Formula & Symmetry & Method & Remark & Total magnetic moment [μB/formula unit] \\
\hline
orthorhombic FeB (iron monoboride) & Cmcm, No. 63 & HSE12s & - & 3.04 \\
monoclinic Li2CaZrSe4 & C2, No. 5 & DFT-r2SCAN & - & 0.00 \\
TlNbOI4 & C2 & optB86b-vdW & - & 0.00 \\
monoclinic KMn2FeO6 & C2/m, No. 12 & r²SCAN+U & the magnetic order is undecided & 1.0 \\
tetragonal YScMg & P4/nmm, No. 129 & DFT-r2SCAN & - & 0.00 \\
tetragonal NiSn3Sb & P4_2/mnm, No. 136 & DFT-PBE & - & 0.00 \\
trigonal Mg11SnAs8 & P-3m1, No. 164 & r²SCAN+rVV10 & - & 0.00 \\
Cs2NbCl2F4 & C2/m & r²SCAN+rVV10 & - & 1.00 \\
monoclinic Cs3Bi2NpSe6 & C2/m, No. 12 & r²SCAN+rVV10 & - & 0.00 \\
orthorhombic Cr2GeS4 & Ima2, No. 46 & DFT-r2SCAN & - & 6.00 \\
tetragonal SrMnZnSb & P4/nmm, No. 129 & DFT-PBEsol & not the ground state & 2.09 \\
orthorhombic TaMn2B4 & Immm, No. 71 & vdW-DF2 & - & 3.54 \\
cubic Rh2CoAl & Fm-3m, No. 225 & PBEsol+SOC & - & 2.98 \\
hexagonal CaY2Ga6 & P6/mmm, No. 191 & DFT-r2SCAN & - & 0.00 \\
tetragonal TiCo3 & I4/mmm, No. 139 & r²SCAN+SOC & doubtful & 3.64 \\
CsPuCO5 & P63/mmc & DFT-HSE06 & other calculations of this phase find no net moment & 3.00 \\
orthorhombic NaLiAuBi & Pmmn, No. 59 & r²SCAN+rVV10 & - & 0.00 \\
monoclinic In2SnS4 & C2/m, No. 12 & DFT-r2SCAN & - & 0.00 \\
YAgTe2 & P-421m & HSEsol & - & 0.00 \\
Y5NiS4 & C2/m & DFT-r2SCAN & - & 0.00 \\
Ag3Bi2O6Cl & P-31m & r²SCAN+rVV10 & - & 0.00 \\
monoclinic Ca2MoO5 & C2, No. 5 & r²SCANh & - & 0.00 \\
tetragonal ZrTaCN & P4/mmm, No. 123 & DFT-r2SCAN & - & 0.00 \\
tetragonal Li2OsO4 & P-42_1m, No. 113 & DFT-r2SCAN & - & 0.00 \\